r2SCAN predicts that SrPt6Al12 [R-3m] has an elastic stiffness constant C11 of 212 GPa, an elastic stiffness constant C12 of 82.5 GPa, an elastic stiffness constant C13 of 69.6 GPa, an elastic stiffness constant C33 of 237 GPa, an elastic stiffness constant C44 of 70.6 GPa and an elastic stiffness constant C14 of -19.1 GPa.

r2SCAN+rVV10 gives O21S6Sb2 [P-1, no. 2] an elastic stiffness constant C11 of 66.7 GPa, an elastic stiffness constant C12 of 17.3 GPa, an elastic stiffness constant C13 of 15.9 GPa, an elastic stiffness constant C22 of 45.0 GPa, an elastic stiffness constant C23 of 19.1 GPa and an elastic stiffness constant C33 of 33.0 GPa.

r2SCAN predicts that TiPt6Ga intermetallic [P4/mmm, no. 123] has an elastic stiffness constant C11 of 346 GPa, an elastic stiffness constant C12 of 196 GPa, an elastic stiffness constant C13 of 198 GPa, an elastic stiffness constant C33 of 338 GPa, an elastic stiffness constant C44 of 101 GPa and an elastic stiffness constant C66 of 114 GPa.

r2SCAN and HSE06 gives Cu4FeGe2S8Zn [Amm2, no. 38] an elastic stiffness constant C44 of 49.1 GPa, an elastic stiffness constant C55 of 48.9 GPa and an elastic stiffness constant C66 of 20.2 GPa.

r2SCAN gives Ni3Zn3Ga intermetallic [R-3m, no. 166] an elastic stiffness constant C11 of 254 GPa, an elastic stiffness constant C12 of 110 GPa, an elastic stiffness constant C13 of 77.8 GPa, an elastic stiffness constant C33 of 267 GPa, an elastic stiffness constant C44 of 43.8 GPa and an elastic stiffness constant C14 of 37.1 GPa.

r2SCAN+rVV10 gives AsBa2SbZn [P21/m, no. 11] an elastic stiffness constant C46 of -2.9 GPa.

r2SCAN gives AgO8P2Sr2 [C2/m, no. 12] an elastic stiffness constant C11 of 126 GPa, an elastic stiffness constant C12 of 51.0 GPa, an elastic stiffness constant C13 of 44.6 GPa, an elastic stiffness constant C22 of 143 GPa, an elastic stiffness constant C23 of 29.0 GPa and an elastic stiffness constant C33 of 112 GPa.

r2SCAN predicts that the neodymium magnesium ruthenium oxide Nd2MgRuO6 [P21/c, no. 14] has an elastic stiffness constant C46 of -3.5 GPa.

r2SCAN predicts that O6Pb2SbTm [C2/c, no. 15] has an elastic stiffness constant C44 of 77.6 GPa, an elastic stiffness constant C55 of 73.7 GPa, an elastic stiffness constant C66 of 65.2 GPa, an elastic stiffness constant C15 of -7.6 GPa, an elastic stiffness constant C25 of 19.9 GPa and an elastic stiffness constant C35 of 6.7 GPa.

r2SCAN+rVV10 gives GaInSSe3Zn [P1, no. 1] an elastic stiffness constant C45 of 0.4 GPa, an elastic stiffness constant C46 of 0.1 GPa and an elastic stiffness constant C56 of 0.2 GPa.

r2SCAN predicts that VNiRuRh [Pmmm] has an elastic stiffness constant C44 of 186 GPa, an elastic stiffness constant C55 of 189 GPa and an elastic stiffness constant C66 of 197 GPa.

r2SCAN gives MnRh4Ir intermetallic [Cmmm, no. 65] an elastic stiffness constant C44 of 177 GPa, an elastic stiffness constant C55 of 186 GPa and an elastic stiffness constant C66 of 178 GPa.

r2SCAN gives Pd8Pt2Bi intermetallic [C2/m, no. 12] an elastic stiffness constant C11 of 252 GPa, an elastic stiffness constant C12 of 163 GPa, an elastic stiffness constant C13 of 127 GPa, an elastic stiffness constant C22 of 214 GPa, an elastic stiffness constant C23 of 173 GPa and an elastic stiffness constant C33 of 251 GPa.

r2SCAN gives Na2C2O4N8·3H2O [C2, no. 5] an elastic stiffness constant C46 of -3.0 GPa.

r2SCAN+rVV10 gives the mercury arsenide HgAs2 [C2/m, no. 12] an elastic stiffness constant C46 of -5.3 GPa.

r2SCAN predicts that the titanium tantalum boride TiTa3B8 [P6/mmm, no. 191] has an elastic stiffness constant C11 of 649 GPa, an elastic stiffness constant C12 of 111 GPa, an elastic stiffness constant C13 of 186 GPa, an elastic stiffness constant C33 of 461 GPa and an elastic stiffness constant C44 of 244 GPa.

r2SCAN gives Ir4ZnAl3 intermetallic [Pmmm, no. 47] an elastic stiffness constant C44 of 116 GPa, an elastic stiffness constant C55 of 141 GPa and an elastic stiffness constant C66 of 142 GPa.

r2SCAN+U gives the silver chromium fluoride Ag5Cr2F12 [C2/m, no. 12] an elastic stiffness constant C11 of 103 GPa, an elastic stiffness constant C12 of 57.3 GPa, an elastic stiffness constant C13 of 48.0 GPa, an elastic stiffness constant C22 of 126 GPa, an elastic stiffness constant C23 of 41.0 GPa and an elastic stiffness constant C33 of 57.1 GPa.

r2SCAN gives the chromium cobalt carbide Cr2CoC [Pnma, no. 62] an elastic stiffness constant C11 of 330 GPa, an elastic stiffness constant C12 of 121 GPa, an elastic stiffness constant C13 of 120 GPa, an elastic stiffness constant C22 of 319 GPa, an elastic stiffness constant C23 of 63.0 GPa and an elastic stiffness constant C33 of 325 GPa.

r2SCAN+rVV10 predicts that Y6ZnTe3Se2 [C2/m] has an elastic stiffness constant C46 of 20.7 GPa.

r2SCAN+U predicts that the lanthanum iron gallium oxide La4FeGa3O12 [P-1, no. 2] has an elastic stiffness constant C24 of -6.8 GPa, an elastic stiffness constant C25 of 1.2 GPa, an elastic stiffness constant C26 of -1.3 GPa, an elastic stiffness constant C34 of -3.4 GPa, an elastic stiffness constant C35 of -2.1 GPa and an elastic stiffness constant C36 of -0.1 GPa.

r2SCAN+U gives the calcium iron oxide CaFe3O5 [Cmcm, no. 63] an elastic stiffness constant C11 of 315 GPa, an elastic stiffness constant C12 of 104 GPa, an elastic stiffness constant C13 of 117 GPa, an elastic stiffness constant C22 of 253 GPa, an elastic stiffness constant C23 of 122 GPa and an elastic stiffness constant C33 of 281 GPa.

r2SCAN predicts that dhcp Au has an elastic stiffness constant C11 of 196 GPa, an elastic stiffness constant C12 of 148 GPa, an elastic stiffness constant C13 of 128 GPa, an elastic stiffness constant C33 of 186 GPa and an elastic stiffness constant C44 of 13.8 GPa.

r2SCAN predicts that Co3Rh2Pt2 intermetallic [C2/m, no. 12] has an elastic stiffness constant C44 of 138 GPa, an elastic stiffness constant C55 of 82.8 GPa, an elastic stiffness constant C66 of 141 GPa, an elastic stiffness constant C15 of -27.8 GPa, an elastic stiffness constant C25 of -7.6 GPa and an elastic stiffness constant C35 of 48.5 GPa.

r2SCAN gives Y2RuAu intermetallic [P4/mmm, no. 123] an elastic stiffness constant C11 of 179 GPa, an elastic stiffness constant C12 of 61.2 GPa, an elastic stiffness constant C13 of 78.1 GPa, an elastic stiffness constant C33 of 147 GPa, an elastic stiffness constant C44 of 38.1 GPa and an elastic stiffness constant C66 of 29.7 GPa.

r2SCAN predicts that Pt3Cu3Al2 intermetallic [Pmmm, no. 47] has an elastic stiffness constant C44 of 97.3 GPa, an elastic stiffness constant C55 of 96.4 GPa and an elastic stiffness constant C66 of 116 GPa.

r2SCAN predicts that the terbium gallium oxide Tb3GaO6 [Cmc21, no. 36] has an elastic stiffness constant C11 of 267 GPa, an elastic stiffness constant C12 of 86.1 GPa, an elastic stiffness constant C13 of 97.6 GPa, an elastic stiffness constant C22 of 255 GPa, an elastic stiffness constant C23 of 96.3 GPa and an elastic stiffness constant C33 of 311 GPa.

r2SCAN predicts that Ca2PdZn4Ga3 intermetallic [P-4m2, no. 115] has an elastic stiffness constant C11 of 111 GPa, an elastic stiffness constant C12 of 34.8 GPa, an elastic stiffness constant C13 of 58.1 GPa, an elastic stiffness constant C33 of 116 GPa and an elastic stiffness constant C66 of 21.6 GPa.

r2SCAN predicts that the tantalum gold sulfide Ta14AuS2 [R-3, no. 148] has an elastic stiffness constant C15 of 2.2 GPa.

r2SCAN gives NbVAl intermetallic [Imma, no. 74] an elastic stiffness constant C11 of 210 GPa, an elastic stiffness constant C12 of 124 GPa, an elastic stiffness constant C13 of 113 GPa, an elastic stiffness constant C22 of 268 GPa, an elastic stiffness constant C23 of 87.8 GPa and an elastic stiffness constant C33 of 253 GPa.

r2SCAN+rVV10 predicts that C14H13AgF6N5P [P-1, no. 2] has an elastic stiffness constant C11 of 22.3 GPa, an elastic stiffness constant C12 of 11.6 GPa, an elastic stiffness constant C13 of 20.5 GPa, an elastic stiffness constant C22 of 21.1 GPa, an elastic stiffness constant C23 of 13.0 GPa and an elastic stiffness constant C33 of 40.5 GPa.

r2SCAN gives the tantalum iridium antimonide Ta4Ir5Sb5 [I-4, no. 82] an elastic stiffness constant C11 of 254 GPa, an elastic stiffness constant C12 of 128 GPa, an elastic stiffness constant C13 of 136 GPa, an elastic stiffness constant C33 of 257 GPa, an elastic stiffness constant C44 of 80.7 GPa and an elastic stiffness constant C66 of 68.1 GPa.